{"formula": "orthorhombic Sr2La6Cu3TiO16", "sg": "Cmmm", "xc": "r2SCAN shifted to the HSE06 gap", "onset of direct absorption at 1 per μm [eV]": 3.65, "calculated onset above band gap [eV]": 0.30, "onset of direct absorption at 10 per μm [eV]": 3.89, "direct absorption at 589 nm [per μm]": 0.00, "efficiency of an ideal solar cell 0.5 μm thick by direct absorption [%]": 0.7}
{"formula": "monoclinic SrSn2Cl6·5H2O", "sg": "C2/c", "xc": "r2SCAN+rVV10 shifted to the HSE06 gap", "onset of direct absorption at 1 per μm [eV]": 4.89, "calculated onset above band gap [eV]": 0.07, "onset of direct absorption at 10 per μm [eV]": 4.96, "direct absorption at 589 nm [per μm]": 0.00, "efficiency of an ideal solar cell 0.5 μm thick by direct absorption [%]": 0.0}
{"formula": "monoclinic Na5SbO5", "sg": "C2/c", "xc": "r2SCAN shifted to the HSE06 gap", "onset of direct absorption at 1 per μm [eV]": 3.90, "calculated onset above band gap [eV]": 0.49, "onset of direct absorption at 10 per μm [eV]": 4.54, "direct absorption at 589 nm [per μm]": 0.00, "efficiency of an ideal solar cell 0.5 μm thick by direct absorption [%]": 0.1}
{"formula": "monoclinic C6H4BrNO", "sg": "P2_1/c", "xc": "r2SCAN+rVV10 shifted to the HSE06 gap", "onset of direct absorption at 1 per μm [eV]": 4.08, "calculated onset above band gap [eV]": 0.00, "onset of direct absorption at 10 per μm [eV]": 4.55, "direct absorption at 589 nm [per μm]": 0.00, "efficiency of an ideal solar cell 0.5 μm thick by direct absorption [%]": 0.0}
{"formula": "triclinic C9H5N3S", "sg": "P-1", "xc": "r2SCAN+rVV10 shifted to the HSE06 gap", "onset of direct absorption at 1 per μm [eV]": 3.38, "calculated onset above band gap [eV]": 0.15, "onset of direct absorption at 10 per μm [eV]": 3.47, "direct absorption at 589 nm [per μm]": 0.00, "efficiency of an ideal solar cell 0.5 μm thick by direct absorption [%]": 1.8}
{"formula": "tetragonal Cs4(SH)2Se", "sg": "I4/mmm", "xc": "r2SCAN+rVV10 shifted to the HSE06 gap", "onset of direct absorption at 1 per μm [eV]": 3.13, "calculated onset above band gap [eV]": 0.24, "onset of direct absorption at 10 per μm [eV]": 3.38, "direct absorption at 589 nm [per μm]": 0.00, "efficiency of an ideal solar cell 0.5 μm thick by direct absorption [%]": 2.9}
{"formula": "triclinic C12H10BrNO", "sg": "P-1", "xc": "r2SCAN+rVV10 shifted to the HSE06 gap", "onset of direct absorption at 1 per μm [eV]": 3.71, "calculated onset above band gap [eV]": 0.21, "onset of direct absorption at 10 per μm [eV]": 3.95, "direct absorption at 589 nm [per μm]": 0.00, "efficiency of an ideal solar cell 0.5 μm thick by direct absorption [%]": 0.5}
{"formula": "SnGe2F8", "sg": "C2/m", "xc": "r2SCAN+rVV10 shifted to the HSE06 gap", "onset of direct absorption at 1 per μm [eV]": 4.79, "calculated onset above band gap [eV]": 0.11, "onset of direct absorption at 10 per μm [eV]": 5.31, "direct absorption at 589 nm [per μm]": 0.00, "efficiency of an ideal solar cell 0.5 μm thick by direct absorption [%]": 0.0}
{"formula": "monoclinic RbLaW2O8", "sg": "C2/m", "xc": "r2SCAN shifted to the HSE06 gap", "onset of direct absorption at 1 per μm [eV]": 5.28, "calculated onset above band gap [eV]": 0.07, "onset of direct absorption at 10 per μm [eV]": 5.45, "direct absorption at 589 nm [per μm]": 0.00, "efficiency of an ideal solar cell 0.5 μm thick by direct absorption [%]": 0.0}
{"formula": "triclinic C9H11BO4", "sg": "P-1", "xc": "r2SCAN+rVV10 shifted to the HSE06 gap", "onset of direct absorption at 1 per μm [eV]": 4.69, "calculated onset above band gap [eV]": 0.01, "onset of direct absorption at 10 per μm [eV]": 4.72, "direct absorption at 589 nm [per μm]": 0.00, "efficiency of an ideal solar cell 0.5 μm thick by direct absorption [%]": 0.0}
{"formula": "rhombohedral CsAg(BF4)2", "sg": "R-3", "xc": "r2SCAN shifted to the HSE06 gap", "onset of direct absorption at 1 per μm [eV]": 8.88, "calculated onset above band gap [eV]": 2.84, "onset of direct absorption at 10 per μm [eV]": 9.53, "direct absorption at 589 nm [per μm]": 0.00, "efficiency of an ideal solar cell 0.5 μm thick by direct absorption [%]": 0.0}
{"formula": "orthorhombic KLaZnS3", "sg": "Pnma", "xc": "r2SCAN shifted to the HSE06 gap", "onset of direct absorption at 1 per μm [eV]": 3.48, "calculated onset above band gap [eV]": 0.13, "onset of direct absorption at 10 per μm [eV]": 3.81, "direct absorption at 589 nm [per μm]": 0.00, "efficiency of an ideal solar cell 0.5 μm thick by direct absorption [%]": 1.3}
{"formula": "trigonal Tl3DyAs2O6", "sg": "P-3m1", "xc": "r2SCAN shifted to the HSE06 gap", "remark": "4f levels left out", "onset of direct absorption at 1 per μm [eV]": 3.59, "calculated onset above band gap [eV]": 0.10, "onset of direct absorption at 10 per μm [eV]": 3.99, "direct absorption at 589 nm [per μm]": 0.00, "efficiency of an ideal solar cell 0.5 μm thick by direct absorption [%]": 0.9}
{"formula": "trigonal RbLiZrF6", "sg": "P-31c", "xc": "r2SCAN shifted to the HSE06 gap", "onset of direct absorption at 1 per μm [eV]": 9.39, "calculated onset above band gap [eV]": 0.02, "onset of direct absorption at 10 per μm [eV]": 9.64, "direct absorption at 589 nm [per μm]": 0.00, "efficiency of an ideal solar cell 0.5 μm thick by direct absorption [%]": 0.0}
{"formula": "orthorhombic RbFeO2", "xc": "r2SCAN+U shifted to the HSE06 gap", "onset of direct absorption at 1 per μm [eV]": 4.76, "calculated onset above band gap [eV]": 0.00, "onset of direct absorption at 10 per μm [eV]": 4.77, "direct absorption at 589 nm [per μm]": 0.00, "efficiency of an ideal solar cell 0.5 μm thick by direct absorption [%]": 0.0}
{"formula": "rhombohedral ZrWMoO8", "sg": "R3", "xc": "r2SCAN shifted to the HSE06 gap", "onset of direct absorption at 1 per μm [eV]": 4.51, "calculated onset above band gap [eV]": 0.12, "onset of direct absorption at 10 per μm [eV]": 4.71, "direct absorption at 589 nm [per μm]": 0.00, "efficiency of an ideal solar cell 0.5 μm thick by direct absorption [%]": 0.0}